Simulation summary

r²SCAN gives Cu2TiSe3 in C2/m a static dielectric constant of 22.4. LDA predicts that CsTlO₂ in R3̄m (-0.75% biaxial strain parallel to (0001)) has a static dielectric constant of 15.8. r²SCAN predicts that BaSr₂AlO₄F in I4/mcm has a static dielectric constant of 13.3. r²SCAN predicts that La₂MoTe₃O₁₂ in Pnma has a static dielectric constant of 12.1. revPBE+D3 predicts that stibnite (Sb₂S₃) has a static dielectric constant of 79.2. Experimentally, it has a static permittivity of 180 (stibnite, along c, 298 K, at 1 kHz). GGA-PBEsol gives KRbMg₂Sb₂ in P4mm (remark: doubtful) a static dielectric constant of 12.5. GGA-PBEsol gives CsKNa₂Se₂ in P4mm a static dielectric constant of 10.0. GGA-PBEsol gives Mg4AsPN6 in Cm a static dielectric constant of 9.4. GGA-PBEsol gives AgInSiTe₄ in I4̄ (remark: doubtful) a static dielectric constant of 14.7. r²SCAN gives AuInS in P2₁/c a static dielectric constant of 18.6. r²SCAN gives AlSiO₃(OH) in P2₁/c a static dielectric constant of 9.5. GGA-PBEsol gives Rb₂SeCl₄Br₂ in I4/mmm a static dielectric constant of 9.1.